Calculated properties

When C$_{16}$H$_{6}$N$_{4}$O$_{4}$ in P2$_{1}$, monoclinic is calculated with r2SCAN+D3(BJ), the b is 8.427 Å, the lattice constant c is 20.19 Å, the mass density is 1.671 g/cm^3, the mean NN distance is 1.204 Å, the conventional unit cell angle β is 91.41 ° and the smallest first-neighbour distance of oxygen is 1.219 Å.